Calculated properties

ZrO₂ (zirconium oxide) (space group P4₂/nmc) by LDA -> volume of the unit cell 64.68 Å³, number of atoms in the cell 6
PbB₄O₇ (lead tetraborate) (space group Pmn2₁) by r2SCANh -> cell volume V (Z = 2) 204.2 Å³, volume per atom 8.510 Å³
SnGe4CSi14 (space group P1) by PBE -> cell volume V (20 atoms) 406.6 Å³, volume per atom 20.33 Å³
Ag1 Cd1 S4 Tl1 Zn1 (space group Ama2) by r2SCAN -> volume of the unit cell 765.0 Å³, number of formula units Z 4, volume per atom 23.91 Å³
ZnAl₂S₄ (zinc aluminum sulfide) (space group Fd3̄m) by r2SCAN+rVV10 -> unit cell volume 996.2 Å³, number of formula units Z 8
Ba2 Ca1 Cu1 Sr1 (space group P4/mmm) by r2SCAN -> cell volume (5 atoms) 241.7 Å³, volume per atom 48.34 Å³
Mn3Si (space group Pm-3m) by HISS (remark: doubtful) -> cell volume 66.91 Å³, number of formula units Z 1
Ge2 La1 Ru2 (space group I4/mmm) by MACE-MPA-0 (machine-learned potential) -> cell volume (10 atoms) 193.0 Å³, volume per atom 19.30 Å³
CrIrPt2 (space group P4/mmm) by r2SCAN -> unit cell volume 57.64 Å³, number of formula units Z 1
Rh1 Ru7 (space group P6̄m2) by MACE-MPA-0 (machine-learned potential) -> unit-cell volume 111.2 Å³, number of formula units Z 1
Co1 Ir1 V2 (space group P4/mmm) by r2SCAN -> unit cell volume (4 atoms) 50.76 Å³
ZrCl₄ (zirconium chloride) (space group P2/c) by rVV10 -> cell volume 271.8 Å³, number of atoms in the cell 10
Rb3BN2 (space group R-3c) by r2SCAN -> unit cell volume (hexagonal axes, 36 atoms) 791.3 Å³, volume per atom 21.98 Å³
Be8 K6 O11 (space group P1̄) by r2SCAN -> conventional cell volume (Z = 1) 314.2 Å³
Lu4 O4 S3 (space group Amm2) by SevenNet-0+D3(BJ) (machine-learned potential) -> volume of the conventional unit cell 342.5 Å³, number of formula units Z 2
Na2 O6 Os1 Ta1 (space group P2₁/c) by r2SCAN+rVV10 -> cell volume V 225.2 Å³, number of formula units Z 2
Ag2 S3 Si1 (space group Cc) by PBEsol -> unit cell volume 490.4 Å³, number of atoms in the cell 24
TlVF8 (space group Amm2) by CHGNet 0.3.0+D3(BJ) (machine-learned potential) -> volume of the unit cell 277.2 Å³, number of atoms in the cell 20
Cd3 Hg1 Se6 Zn2 (space group P1) by PBEsol -> unit cell volume (12 atoms) 313.7 Å³
B2 Co1 Ti3 (space group Amm2) by r2SCAN -> unit cell volume 138.4 Å³, number of atoms in the cell 12
Ga1 O6 Rh3 (space group R3̄) by r2SCAN -> cell volume V (hexagonal axes, 60 atoms) 622.8 Å³
ordered SrTe₀.₇₅S₀.₂₅ (space group Pm3̄m) by PBEsol+D3(BJ) -> unit cell volume (8 atoms) 260.1 Å³
Cr1 P1 Pd1 (space group P6̄2m) by PBEsol -> conventional cell volume (Z = 3) 122.1 Å³
ordered ZnTe₀.₅S₀.₅ (space group P4̄m2) by PET-OMat-S+D3(BJ) (machine-learned potential) -> cell volume (4 atoms) 94.49 Å³
Na4IBr3 (space group Pm-3m) by r2SCAN -> volume of the conventional unit cell 226.8 Å³, number of atoms in the cell 8, volume per atom 28.35 Å³
ordered W₀.₂₅Mo₀.₇₅S₂ (space group Pmm2) by rev-vdW-DF2 -> cell volume V 215.1 Å³, number of atoms in the cell 12
ordered HfAuGa₀.₅Al₀.₅ (space group P4̄m2) by HSE06 -> cell volume (6 atoms) 121.7 Å³
galena (lead sulphide) (space group Fm3̄m) by LDA -> unit cell volume 198.6 Å³, number of formula units Z 4
PbGe3 (space group P-4m2) by r2SCAN -> unit cell volume 108.4 Å³, number of formula units Z 1, volume per atom 27.10 Å³
Mg1 Ni3 O4 (space group Pm3̄m) by r2SCAN+U -> cell volume V (8 atoms) 73.28 Å³
Rh5Cu2 (space group Immm) by PBEsol -> cell volume V (14 atoms) 181.9 Å³
B2 O6 Pb1 Zr1 (space group R3̄) by LDA -> volume of the conventional unit cell (hexagonal axes, Z = 3) 357.4 Å³